We ran r2SCAN with spin–orbit coupling on BaRh₂B₂ (barium rhodium boride) (space group I4/mmm, #139) (remark: The undoped crystal's own electrons and holes change the coefficient by 10 μV/K or more up to 10²¹ per cm³ at 300 K, up to 10²¹ at 600 K and up to 10²¹ at 900 K, and the second set's often at heavier doping and lower temperature too. Those values hang on the overlap, and on giving electrons and holes the same relaxation time. r2SCAN can close a real gap) and found that its undoped conductivity over relaxation time (300 K) is 190 ×10¹⁸ per Ω m s, its undoped conductivity over relaxation time (600 K) is 200 ×10¹⁸ per Ω m s and its undoped conductivity over relaxation time (900 K) is 210 ×10¹⁸ per Ω m s. When ZnGaAlTe₄ (zinc gallium aluminum telluride) (space group I-4, #82) is calculated with r2SCAN with spin–orbit coupling, the undoped conductivity over relaxation time (a, 600 K) is 1.8e-05 ×10¹⁸ per Ω m s, the undoped conductivity over relaxation time (a, 900 K) is 0.0021 ×10¹⁸ per Ω m s, the undoped conductivity over relaxation time (c, 600 K) is 1.6e-05 ×10¹⁸ per Ω m s and the undoped conductivity over relaxation time (c, 900 K) is 0.0019 ×10¹⁸ per Ω m s. We ran HSE06 with spin–orbit coupling on HfPdSi (hafnium palladium silicide) (space group Pnma, #62) and found that its undoped conductivity over relaxation time (a, 300 K) is 23 ×10¹⁸ per Ω m s, its undoped conductivity over relaxation time (a, 600 K) is 25 ×10¹⁸ per Ω m s, its undoped conductivity over relaxation time (a, 900 K) is 29 ×10¹⁸ per Ω m s, its undoped conductivity over relaxation time (b, 300 K) is 34 ×10¹⁸ per Ω m s, its undoped conductivity over relaxation time (b, 600 K) is 38 ×10¹⁸ per Ω m s and its undoped conductivity over relaxation time (b, 900 K) is 45 ×10¹⁸ per Ω m s. We ran r2SCAN with spin–orbit coupling on Tm₂CdGe₂ (thulium cadmium germanide) (space group P4/mbm, #127) (remark: The undoped crystal's own electrons and holes change the coefficient by 10 μV/K or more up to 10²¹ per cm³ at 300 K, up to 10²¹ at 600 K and up to 10²¹ at 900 K, and the second set's often at heavier doping and lower temperature too. Those values, of which some even have their sign reversed, hang on the overlap, and on giving electrons and holes the same relaxation time. r2SCAN can close a real gap. In the DFT code and without spin-orbit coupling, HSE06 gives these bands no gap) and found that its undoped conductivity over relaxation time (300 K) is 200 ×10¹⁸ per Ω m s, its undoped conductivity over relaxation time (600 K) is 200 ×10¹⁸ per Ω m s and its undoped conductivity over relaxation time (900 K) is 200 ×10¹⁸ per Ω m s. We ran r2SCAN with spin–orbit coupling on CuAu-ordered GaAs₀.₅P₀.₅ (space group P-4m2, #115) and found that its undoped conductivity over relaxation time (900 K) is 0.00090 ×10¹⁸ per Ω m s. When IrBiAs (iridium bismuth arsenide) (space group P2₁/c, #14) is calculated with HSE06 with spin–orbit coupling, the undoped conductivity over relaxation time (third, 300 K) is 0.0013 ×10¹⁸ per Ω m s, the undoped conductivity over relaxation time (third, 600 K) is 0.11 ×10¹⁸ per Ω m s and the undoped conductivity over relaxation time (third, 900 K) is 0.67 ×10¹⁸ per Ω m s. We ran HSE06 with spin–orbit coupling on Zr₆O₁₁ (zirconium oxide) (space group Pmm2, #25) and found that its undoped conductivity over relaxation time (600 K) is 9.6e-05 ×10¹⁸ per Ω m s and its undoped conductivity over relaxation time (900 K) is 0.0059 ×10¹⁸ per Ω m s. We ran r2SCAN with spin–orbit coupling on Ga2Te5 (space group I4/m) (remark: The undoped crystal's own electrons and holes change the coefficient by 10 μV/K or more up to 10¹⁸ per cm³ at 900 K, and the second set's often at heavier doping and lower temperature too. Those values hang on the gap, and on giving electrons and holes the same relaxation time. r2SCAN usually makes a gap too narrow. HSE06 gives these bands a gap of 1.44 eV) and found that its undoped conductivity over relaxation time (a, 600 K) is 0.00032 ×10¹⁸ per Ω m s, its undoped conductivity over relaxation time (a, 900 K) is 0.022 ×10¹⁸ per Ω m s, its undoped conductivity over relaxation time (c, 600 K) is 0.00033 ×10¹⁸ per Ω m s and its undoped conductivity over relaxation time (c, 900 K) is 0.021 ×10¹⁸ per Ω m s. We ran r2SCAN with spin–orbit coupling on CaCl2-type platinic oxide (remark: The undoped crystal's own electrons and holes change the coefficient by 10 μV/K or more up to 10¹⁸ per cm³ at 600 K and up to 10²⁰ at 900 K, and the second set's often at heavier doping and lower temperature too. Those values, of which some even have their sign reversed, hang on the gap, and on giving electrons and holes the same relaxation time. r2SCAN usually makes a gap too narrow. HSE06 gives these bands a gap of 2.04 eV) and found that its undoped conductivity over relaxation time (a, 600 K) is 0.011 ×10¹⁸ per Ω m s, its undoped conductivity over relaxation time (a, 900 K) is 0.29 ×10¹⁸ per Ω m s, its undoped conductivity over relaxation time (b, 600 K) is 0.011 ×10¹⁸ per Ω m s, its undoped conductivity over relaxation time (b, 900 K) is 0.27 ×10¹⁸ per Ω m s, its undoped conductivity over relaxation time (c, 600 K) is 0.0074 ×10¹⁸ per Ω m s and its undoped conductivity over relaxation time (c, 900 K) is 0.21 ×10¹⁸ per Ω m s. We ran r2SCAN with spin–orbit coupling on LaPdAs (space group P63/mmc) (remark: The undoped crystal's own electrons and holes change the coefficient by 10 μV/K or more up to 10²⁰ per cm³ at 300 K, up to 10²⁰ at 600 K and up to 10²⁰ at 900 K, and the second set's often at heavier doping and lower temperature too. Those values, of which some even have their sign reversed, hang on the overlap, and on giving electrons and holes the same relaxation time. r2SCAN can close a real gap. HSE06 gives these bands no gap) and found that its undoped conductivity over relaxation time (a, 300 K) is 34 ×10¹⁸ per Ω m s, its undoped conductivity over relaxation time (a, 600 K) is 39 ×10¹⁸ per Ω m s, its undoped conductivity over relaxation time (a, 900 K) is 48 ×10¹⁸ per Ω m s, its undoped conductivity over relaxation time (c, 300 K) is 6.3 ×10¹⁸ per Ω m s, its undoped conductivity over relaxation time (c, 600 K) is 8.9 ×10¹⁸ per Ω m s and its undoped conductivity over relaxation time (c, 900 K) is 13 ×10¹⁸ per Ω m s. When ZnCu₂SiTe₂Se₂ (space group Fmm2, #42) is calculated with r2SCAN with spin–orbit coupling (remark: The undoped crystal's own electrons and holes change the coefficient by 10 μV/K or more up to 10¹⁹ per cm³ at 600 K and up to 10¹⁹ at 900 K, and the second set's often at heavier doping and lower temperature too. Those values, of which some even have their sign reversed, hang on the gap, and on giving electrons and holes the same relaxation time. r2SCAN usually makes a gap too narrow. HSE06 gives these bands a gap of 0.85 eV), the undoped conductivity over relaxation time (300 K) is 0.0030 ×10¹⁸ per Ω m s, the undoped conductivity over relaxation time (600 K) is 0.17 ×10¹⁸ per Ω m s and the undoped conductivity over relaxation time (900 K) is 0.95 ×10¹⁸ per Ω m s. We ran r2SCAN with spin–orbit coupling on cubic indium mononitride (remark: The undoped crystal's own electrons and holes change the coefficient by 10 μV/K or more up to 10²⁰ per cm³ at 300 K, up to 10²⁰ at 600 K and up to 10²⁰ at 900 K, and the second set's often at heavier doping and lower temperature too. Those values, of which some even have their sign reversed, hang on the gap, and on giving electrons and holes the same relaxation time. r2SCAN can close a real gap. HSE06 gives these bands a gap of 0.48 eV) and found that its undoped conductivity over relaxation time (300 K) is 0.72 ×10¹⁸ per Ω m s, its undoped conductivity over relaxation time (600 K) is 2.0 ×10¹⁸ per Ω m s and its undoped conductivity over relaxation time (900 K) is 3.7 ×10¹⁸ per Ω m s.